formula & space group & functional & result \\
\hline
trigonal Ta$_{3}$SeCl$_{7}$ & P3m1, trigonal & r2SCAN+rVV10 & exfoliation energy per unit area 14.5 meV/Å²; E$_{exf}$ per atom 53 meV/atom; work function difference ΔΦ between the two faces of the monolayer 0.71 eV; vertical distance between the top and bottom atoms of a layer 3.51 Å; layer strain upon isolation from the bulk 0.0 % \\
rhombohedral IrRhBa$_{2}$ & R3m, rhombohedral & r2SCAN+rVV10 & exfoliation energy per unit area 30.2 meV/Å²; E$_{exf}$ per atom 126 meV/atom; density of states D(E$_{F}$) of the free-standing layer 0.91 per eV per atom; Φ$_{monolayer}$ 2.47 eV; net moment μ$_{net}$ of the free-standing layer 0.92 μB per formula unit \\
rhombohedral SiAsTe$_{3}$ & R-3, rhombohedral & r2SCAN+rVV10 & exfoliation energy per unit area 18.1 meV/Å²; E$_{exf}$ per atom 76 meV/atom; ionization potential of the 2D sheet 5.19 eV \\
Ti2PSe2 & R-3m & r2SCAN+rVV10 & exfoliation energy per unit area 24.5 meV/Å²; E$_{exf}$ per atom 53 meV/atom; density of states D(E$_{F}$) of the free-standing layer 0.38 per eV per atom; Φ$_{monolayer}$ 5.47 eV; vertical distance between the top and bottom atoms of a layer 5.95 Å \\
rhombohedral ZnIrBa$_{2}$ & R3m, rhombohedral & r2SCAN+rVV10 & exfoliation energy per unit area 29.8 meV/Å²; E$_{exf}$ per atom 127 meV/atom; density of states D(E$_{F}$) of the free-standing layer 0.57 per eV per atom; Φ$_{monolayer}$ 2.76 eV; vertical distance between the top and bottom atoms of a layer 4.06 Å \\
rhombohedral AlGeTe & R-3m, rhombohedral & r2SCAN+rVV10 & exfoliation energy per unit area 14.9 meV/Å²; E$_{exf}$ per atom 35 meV/atom; ionization potential of the 2D sheet 5.01 eV; electron affinity of the monolayer 3.57 eV \\
orthorhombic Sc$_{2}$SeSBr$_{2}$ & Pmm2, orthorhombic & r2SCAN+rVV10 & exfoliation energy per unit area 14.2 meV/Å²; E$_{exf}$ per atom 47 meV/atom; work function difference ΔΦ between the two faces of the monolayer 0.20 eV; vertical distance between the top and bottom atoms of a layer 5.81 Å \\